Computed values

AcH2Br in No. 164 was studied in r2SCAN+rVV10, where its electron DOS effective mass equals 1.8 m_0, its effective density of states in the conduction band at 300 K equals 6.1e+19 per cm³, its spacing of the two lowest CBs equals 1.57 eV, its hole eff. mass equals 0.71 m_0, its density of states effective mass of holes equals 1.5 m_0 and its N_v at 300 K equals 4.5e+19 per cm³. RbNpV2O8 in No. 12 was studied in r²SCAN, where its electron DOS effective mass equals 2.1 m_0, its effective density of states in the conduction band at 300 K equals 7.8e+19 per cm³, its spacing of the two lowest conduction bands in the spin channel of the CBM equals 0.21 eV, its spin splitting between the conduction band edges equals 0.66 eV, its hole eff. mass equals 42 m_0 and its density of states effective mass of holes equals 15 m_0. Within r²SCAN, AgGe2BO6 in C2/c is found to have an electron DOS effective mass of 0.40 m_0, an effective density of states in the conduction band at 300 K of 6.3e+18 per cm³, a spacing of the two lowest CBs of 1.56 eV, a hole eff. mass of 17 m_0, a density of states effective mass of holes of 24 m_0 and a N_v at 300 K of 2.9e+21 per cm³. Within r2SCAN+U, Sm2MnTiO6 in P21/c is found to have an electron DOS effective mass of 2.4 m_0, an effective density of states in the conduction band at 300 K of 9.1e+19 per cm³, a spacing of the two lowest conduction bands in the spin channel of the CBM of 0.08 eV, a hole eff. mass of 3.5 m_0, a density of states effective mass of holes of 9.0 m_0 and a N_v at 300 K of 6.8e+20 per cm³. Within r²SCAN, calcium dichromate (CaCr2O7) in No. 4 is found to have an electron DOS effective mass of 20 m_0, an effective density of states in the conduction band at 300 K of 2.2e+21 per cm³, a spacing of the two lowest CBs of 0.00 eV, a hole eff. mass of 20 m_0, a density of states effective mass of holes of 14 m_0 and a N_v at 300 K of 1.3e+21 per cm³. Within r²SCAN, BaSrBiInO6 in No. 216 is found to have an electron DOS effective mass of 0.13 m_0, an effective density of states in the conduction band at 300 K of 1.2e+18 per cm³, a hole eff. mass of 2.2 m_0, a density of states effective mass of holes of 6.6 m_0, a N_v at 300 K of 4.3e+20 per cm³ and an E(VB) − E(VB−1) of 0.00 eV. Within r²SCAN, SrYAuSe2S in Cmcm is found to have an electron DOS effective mass of 0.34 m_0, an effective density of states in the conduction band at 300 K of 5.1e+18 per cm³, a spacing of the two lowest CBs of 0.24 eV, a hole eff. mass of 0.59 m_0, a density of states effective mass of holes of 0.69 m_0 and a N_v at 300 K of 1.4e+19 per cm³. Within r²SCAN, LaNb3O9 in No. 5 is found to have an electron DOS effective mass of 1.7 m_0, an effective density of states in the conduction band at 300 K of 5.4e+19 per cm³, a spacing of the two lowest CBs of 0.07 eV, a hole eff. mass of 2.6 m_0, a density of states effective mass of holes of 6.8 m_0 and a N_v at 300 K of 4.5e+20 per cm³. LaNiIO6 in No. 149 was studied in r²SCAN, where its electron DOS effective mass equals 0.93 m_0, its effective density of states in the conduction band at 300 K equals 2.2e+19 per cm³, its spacing of the two lowest conduction bands in the spin channel of the CBM equals 0.35 eV, its hole eff. mass equals 11 m_0, its density of states effective mass of holes equals 10 m_0 and its N_v at 300 K equals 8.3e+20 per cm³. BaHf15O31 in No. 1 was studied in r²SCAN, where its electron DOS effective mass equals 13 m_0, its effective density of states in the conduction band at 300 K equals 1.1e+21 per cm³, its spacing of the two lowest CBs equals 0.17 eV, its hole eff. mass equals 4.9 m_0, its density of states effective mass of holes equals 4.1 m_0 and its N_v at 300 K equals 2.1e+20 per cm³. BaCaMgF6 in P-31c was studied in r²SCAN, where its electron DOS effective mass equals 0.56 m_0, its effective density of states in the conduction band at 300 K equals 1.1e+19 per cm³, its spacing of the two lowest CBs equals 1.07 eV, its hole eff. mass equals 11 m_0, its density of states effective mass of holes equals 10 m_0 and its N_v at 300 K equals 8e+20 per cm³. Within r²SCAN, Hf3O3N2 in No. 36 is found to have an electron DOS effective mass of 2.9 m_0, an effective density of states in the conduction band at 300 K of 1.2e+20 per cm³, a spacing of the two lowest CBs of 0.00 eV, a hole eff. mass of 2.5 m_0, a density of states effective mass of holes of 5.7 m_0 and a N_v at 300 K of 3.4e+20 per cm³. C11H9FN2O5 in No. 2 was studied in r2SCAN+rVV10, where its electron DOS effective mass equals 6.9 m_0, its effective density of states in the conduction band at 300 K equals 4.5e+20 per cm³, its spacing of the two lowest CBs equals 0.02 eV, its hole eff. mass equals 12 m_0, its density of states effective mass of holes equals 14 m_0 and its N_v at 300 K equals 1.4e+21 per cm³. NaMo2(PO4)3 in No. 5 was studied in r2SCAN+U, where its electron DOS effective mass equals 5.4 m_0, its effective density of states in the conduction band at 300 K equals 3.1e+20 per cm³, its spacing of the two lowest conduction bands in the spin channel of the CBM equals 0.02 eV, its hole eff. mass equals 33 m_0, its density of states effective mass of holes equals 14 m_0 and its N_v at 300 K equals 1.3e+21 per cm³. Ag2Sn3Te4 in No. 12 was studied in r2SCAN+rVV10, where its electron DOS effective mass equals 0.12 m_0, its effective density of states in the conduction band at 300 K equals 1.1e+18 per cm³, its spacing of the two lowest CBs equals 0.80 eV, its hole eff. mass equals 0.18 m_0, its density of states effective mass of holes equals 0.33 m_0 and its N_v at 300 K equals 4.8e+18 per cm³. Sr3CaMnTi3O12 in No. 28 was studied in r2SCAN+U, where its electron DOS effective mass equals 1.2 m_0, its effective density of states in the conduction band at 300 K equals 3.2e+19 per cm³, its spacing of the two lowest conduction bands in the spin channel of the CBM equals 0.00 eV, its hole eff. mass equals 1.9 m_0, its density of states effective mass of holes equals 4.7 m_0 and its N_v at 300 K equals 2.6e+20 per cm³. La2ZnCoO6 in No. 148 was studied in r2SCAN+U, where its electron DOS effective mass equals 2.9 m_0, its effective density of states in the conduction band at 300 K equals 1.2e+20 per cm³, its spacing of the two lowest conduction bands in the spin channel of the CBM equals 0.28 eV, its hole eff. mass equals 1.5 m_0, its density of states effective mass of holes equals 7.5 m_0 and its N_v at 300 K equals 5.2e+20 per cm³. CsCrP2Se5S2 in C2 was studied in r2SCAN+rVV10, where its electron DOS effective mass equals 6.3 m_0, its effective density of states in the conduction band at 300 K equals 4e+20 per cm³, its spacing of the two lowest conduction bands in the spin channel of the CBM equals 0.01 eV, its hole eff. mass equals 2.4 m_0, its density of states effective mass of holes equals 4.0 m_0 and its N_v at 300 K equals 2e+20 per cm³. Within r²SCAN, CuGaZrS3 in No. 63 is found to have an electron DOS effective mass of 4.2 m_0, an effective density of states in the conduction band at 300 K of 2.2e+20 per cm³, a spacing of the two lowest CBs of 0.00 eV, a hole eff. mass of 0.43 m_0, a density of states effective mass of holes of 0.43 m_0 and a N_v at 300 K of 7e+18 per cm³. Within r2SCAN+rVV10, Ca3Cu2O4Br2 in I4/mmm is found to have an electron DOS effective mass of 3.1 m_0, an effective density of states in the conduction band at 300 K of 1.4e+20 per cm³, a spacing of the two lowest conduction bands in the spin channel of the CBM of 0.00 eV, a hole eff. mass of 0.51 m_0, a density of states effective mass of holes of 2.9 m_0 and a N_v at 300 K of 1.2e+20 per cm³. InAlTe2 in No. 122 was studied in r2SCAN+rVV10, where its electron DOS effective mass equals 0.99 m_0, its effective density of states in the conduction band at 300 K equals 2.5e+19 per cm³, its spacing of the two lowest CBs equals 0.45 eV, its hole eff. mass equals 0.58 m_0, its density of states effective mass of holes equals 0.88 m_0 and its N_v at 300 K equals 2.1e+19 per cm³. NaYSn2Cl8 in P2/m was studied in r2SCAN+rVV10, where its electron DOS effective mass equals 1.2 m_0, its effective density of states in the conduction band at 300 K equals 3.3e+19 per cm³, its spacing of the two lowest CBs equals 0.05 eV, its hole eff. mass equals 1.6 m_0, its density of states effective mass of holes equals 3.3 m_0 and its N_v at 300 K equals 1.5e+20 per cm³. Rb3SmY2Se6 in C2/m was studied in r2SCAN+rVV10, where its electron DOS effective mass equals 1.4 m_0, its effective density of states in the conduction band at 300 K equals 4e+19 per cm³, its spacing of the two lowest CBs equals 0.31 eV, its hole eff. mass equals 0.76 m_0, its density of states effective mass of holes equals 1.5 m_0 and its N_v at 300 K equals 4.4e+19 per cm³. Cs3BaMg2Br9 in P-3m1 was studied in r2SCAN+rVV10, where its electron DOS effective mass equals 0.35 m_0, its effective density of states in the conduction band at 300 K equals 5.2e+18 per cm³, its spacing of the two lowest CBs equals 0.86 eV, its hole eff. mass equals 2.2 m_0, its density of states effective mass of holes equals 7.5 m_0 and its N_v at 300 K equals 5.2e+20 per cm³. RaSrBiI in No. 160 was studied in r2SCAN+rVV10, where its electron DOS effective mass equals 1.0 m_0, its effective density of states in the conduction band at 300 K equals 2.5e+19 per cm³, its spacing of the two lowest CBs equals 1.49 eV, its hole eff. mass equals 2.0 m_0, its density of states effective mass of holes equals 3.1 m_0 and its N_v at 300 K equals 1.4e+20 per cm³. C8H12I2 in No. 15 was studied in r2SCAN+rVV10, where its electron DOS effective mass equals 3.0 m_0, its effective density of states in the conduction band at 300 K equals 1.3e+20 per cm³, its spacing of the two lowest CBs equals 0.00 eV, its hole eff. mass equals 2.8 m_0, its density of states effective mass of holes equals 2.8 m_0 and its N_v at 300 K equals 1.2e+20 per cm³. Within r2SCAN+rVV10, SiICl2 in C2/m is found to have an electron DOS effective mass of 2.8 m_0, an effective density of states in the conduction band at 300 K of 1.2e+20 per cm³, a spacing of the two lowest CBs of 0.41 eV, a hole eff. mass of 1.5 m_0, a density of states effective mass of holes of 4.2 m_0 and a N_v at 300 K of 2.2e+20 per cm³. MgSeO3·2H2O in No. 14 was studied in r²SCAN, where its electron DOS effective mass equals 2.4 m_0, its effective density of states in the conduction band at 300 K equals 9.4e+19 per cm³, its spacing of the two lowest CBs equals 0.04 eV, its hole eff. mass equals 7.4 m_0, its density of states effective mass of holes equals 6.2 m_0 and its N_v at 300 K equals 3.9e+20 per cm³. Within r²SCAN, SrLaMgNbO6 in No. 82 is found to have an electron DOS effective mass of 4.3 m_0, an effective density of states in the conduction band at 300 K of 2.2e+20 per cm³, a spacing of the two lowest CBs of 0.19 eV, a hole eff. mass of 2.6 m_0, a density of states effective mass of holes of 5.0 m_0 and a N_v at 300 K of 2.8e+20 per cm³. Within r2SCAN+rVV10, C16H8F2N2O2 in P21/c is found to have an electron DOS effective mass of 9.9 m_0, an effective density of states in the conduction band at 300 K of 7.8e+20 per cm³, a spacing of the two lowest CBs of 0.00 eV, a hole eff. mass of 4.7 m_0, a density of states effective mass of holes of 6.9 m_0 and a N_v at 300 K of 4.5e+20 per cm³. Within r2SCAN+rVV10, KPbBr3 in R3c is found to have an electron DOS effective mass of 2.6 m_0, an effective density of states in the conduction band at 300 K of 1.1e+20 per cm³, a spacing of the two lowest CBs of 0.00 eV, a hole eff. mass of 0.48 m_0, a density of states effective mass of holes of 0.45 m_0 and a N_v at 300 K of 7.7e+18 per cm³. Within r2SCAN+U, BaLa3Cr3TiO12 in Pmmm is found to have an electron DOS effective mass of 8.6 m_0, an effective density of states in the conduction band at 300 K of 6.3e+20 per cm³, a spacing of the two lowest conduction bands in the spin channel of the CBM of 0.11 eV, a hole eff. mass of 5.5 m_0, a density of states effective mass of holes of 8.5 m_0 and a N_v at 300 K of 6.2e+20 per cm³.